Simulation summary

Molybdenum at the cobalt position (MoCo) in cubic Laves phase TiCo₂ (1 in every 16 substituted) was studied in LDA (remark: doubtful: it includes the strain energy of another functional's geometry), where its energy of substitution equals 0.85 eV. Within PBEsol, bismuth at the ruthenium position (BiRu) in B2 ruthenium aluminide (No. 221) (1 in every 16 substituted) is found to have an energy of substitution of 2.53 eV. Antimony at the sulfur position (SbS) (site 2 of 3) in monoclinic Zr₂S₃Te (No. 12) (1 in every 18 substituted) was studied in PET-OMat-S+D3(BJ) (machine-learned potential), where its energy of substitution equals 2.70 eV. Sodium at the zirconium position (NaZr) in monoclinic zirconia (1 in every 8 substituted) was studied in r2SCAN+rVV10, where its energy of substitution equals 12.24 eV.